LiBe2NbO4 [P63/mmc]
functional: DFT (r2SCAN)
total magnetic moment: 0.00 μB per formula unit

Pd$_7$RuSi$_4$ [#215]
functional: DFT (r2SCAN)
total magnetic moment: 0.00 μB per formula unit

Zn$_{12}$Cd$_{11}$BO$_{23}$N [#146]
functional: B3LYP
total magnetic moment: 0.00 μB per formula unit

CePdIn<sub>4</sub> [#63]
functional: DFT (r2SCAN)
remark: the magnetic order is undecided
total magnetic moment: 0.00 μB per formula unit